Computed values

Within Stillinger-Weber (force field), Cd3 Se1 Te5 Zn3 (space group Cm) is found to have a unit-cell volume of 718.4 Å³ and a number of formula units Z of 2.